Calculated properties

[r2SCAN] shortite Na2Ca2(CO3)3: entropy of lattice vibrations at 50 K = 16 J/(mol K), entropy of lattice vibrations at 100 K = 75 J/(mol K), entropy of lattice vibrations at 200 K = 198 J/(mol K), entropy of lattice vibrations at 298 K = 294 J/(mol K), entropy of lattice vibrations at 600 K = 504 J/(mol K), entropy of lattice vibrations at 1000 K = 686 J/(mol K)
[PBEsol+DMFT] Ni2Ga2Sn (P-3m1), -4.5% equibiaxial strain in (0001): coefficient of the T-linear term in the electronic heat capacity = 3.930 mJ/(mol K²)